First-principles data

In3GaAsBi3 (Pmm2) was studied in PET-OMat-S (machine-learned potential), where its cell volume equals 286.5 Å³ and its number of formula units Z equals 1.
Within hybrid DFT (HSE06), In$_{4}$BN$_{2}$Sb$_{3}$ (R3m, no. 160) is found to have a cell volume (hexagonal axes, Z = 3) of 675.9 Å³.
La$_{2}$S$_{2}$BrI (Pmm2, no. 25) was studied in rVV10 (remark: doubtful: it relaxed to a cell whose proportions differ from the given one's by over 8%), where its cell volume equals 204.7 Å³ and its number of formula units Z equals 1.
Sc$_{2}$PS (Pmmn, no. 59) was studied in DFT (r2SCAN), where its cell volume (8 atoms) equals 146.3 Å³ and its volume per atom equals 18.29 Å³.
aluminum arsenide was studied in DFT (PBEsol), where its cell volume (Z = 4) equals 183.4 Å³.
Within DFT (r2SCAN), hafnium titanate (I4$_{1}$md, no. 109) is found to have a cell volume (24 atoms) of 275.5 Å³ and a volume per atom of 11.48 Å³.
Within DFT (r2SCAN), SrPd$_{6}$Si$_{4}$ (P$\bar{6}$m2, no. 187) is found to have a cell volume of 172.9 Å³ and a number of formula units Z of 1.
Within PET-OMAD-S (machine-learned potential), La$_{3}$RuSn (Pm$\bar{3}$m, no. 221) is found to have a cell volume (Z = 1) of 157.2 Å³.